PBEsol+DMFT predicts that the GaIrFeTi (110) surface [#216] (8.4 Å film) has an electronic heat capacity coefficient γ of 22.332 mJ/(mol K²).
r²SCAN gives Y4Au3In [P4/mmm] an energy above hull of 57 meV/atom, a cohesive energy of 4.46 eV/atom, a states at Fermi level of 0.56 per eV per atom, an unenhanced Sommerfeld coefficient of 10.64 mJ/(mol K²), a density of 9.19 g/cm³ and a formation energy with spin-orbit coupling of -0.838 eV/atom.
PBEsol+DMFT gives ScFe2MoN [#123] an electronic heat capacity coefficient γ of 52.40 mJ/(mol K²).
r²SCAN predicts that AuAg5F4 [#8] has a vibrational entropy (50 K) of 66 J/(mol K), a vibrational entropy (100 K) of 155 J/(mol K), a vibrational entropy (200 K) of 291 J/(mol K), a vibrational entropy (298 K) of 382 J/(mol K), a vibrational entropy (600 K) of 551 J/(mol K) and a vibrational entropy (1000 K) of 677 J/(mol K).
r²SCAN gives Ta2WMo2Si3 [Ibam] an energy above hull of 25 meV/atom, a cohesive energy of 6.61 eV/atom, a states at Fermi level of 0.43 per eV per atom, an unenhanced Sommerfeld coefficient of 8.00 mJ/(mol K²), a density of 11.48 g/cm³ and a formation energy with spin-orbit coupling of -0.466 eV/atom.
r²SCAN gives Mo7Ta [#65] an energy above hull of 7 meV/atom, a cohesive energy of 5.99 eV/atom, a states at Fermi level of 0.48 per eV per atom, an unenhanced Sommerfeld coefficient of 9.04 mJ/(mol K²), a density of 11.14 g/cm³ and a formation energy with spin-orbit coupling of -0.067 eV/atom.
r²SCAN predicts that MgScB [#166] has an energy above hull of 23 meV/atom, a cohesive energy of 4.42 eV/atom, a states at Fermi level of 0.66 per eV per atom, an unenhanced Sommerfeld coefficient of 4.68 mJ/(mol K²) and a density of 2.65 g/cm³.
r2SCAN, harmonic, at constant volume gives cubic indium germanate (In2Ge2O7) a harmonic heat capacity at 298 K by r2SCAN of 202 J/(mol K).
r²SCAN gives AlCu2Y2 [#71] an energy above hull of 11 meV/atom, a cohesive energy of 4.30 eV/atom, a states at Fermi level of 0.69 per eV per atom, an unenhanced Sommerfeld coefficient of 8.15 mJ/(mol K²) and a density of 5.52 g/cm³.
r²SCAN gives Ir7Mg4Si6 [#229] an energy above hull of 74 meV/atom, a cohesive energy of 5.65 eV/atom, a states at Fermi level of 0.43 per eV per atom, an unenhanced Sommerfeld coefficient of 17.2 mJ/(mol K²), a density of 10.63 g/cm³ and a formation energy with spin-orbit coupling of -0.656 eV/atom.
PBEsol+DMFT predicts that AuV4 [#87] (on the lattice of Ta4Au) has an electronic heat capacity coefficient γ of 28.310 mJ/(mol K²).
r²SCAN gives Bi2NiZr6 [#189] an energy above hull of 0.0 meV/atom, a cohesive energy of 5.26 eV/atom, a states at Fermi level of 0.72 per eV per atom, an unenhanced Sommerfeld coefficient of 15.39 mJ/(mol K²), a density of 8.53 g/cm³ and a formation energy with spin-orbit coupling of -0.418 eV/atom.
r²SCAN gives Sc2Ru2Al [Immm] an energy above hull of 95 meV/atom, a cohesive energy of 5.40 eV/atom, a states at Fermi level of 0.63 per eV per atom, an unenhanced Sommerfeld coefficient of 7.40 mJ/(mol K²) and a density of 6.04 g/cm³.
PBEsol+DMFT gives CoNi5 [P-62m] (on the lattice of CoPd5) an electronic heat capacity coefficient γ of 355.86 mJ/(mol K²).
r2SCAN+rVV10 gives Ni2NbSe3 [#11] an energy above hull of 19 meV/atom, a cohesive energy of 4.74 eV/atom, a states at Fermi level of 0.59 per eV per atom, an unenhanced Sommerfeld coefficient of 8.34 mJ/(mol K²) and a density of 6.45 g/cm³.
r²SCAN gives MnCrB2 [#38] an energy above hull of 11 meV/atom, a cohesive energy of 5.21 eV/atom, a states at Fermi level of 0.30 per eV per atom, an unenhanced Sommerfeld coefficient of 2.80 mJ/(mol K²) and a density of 6.37 g/cm³.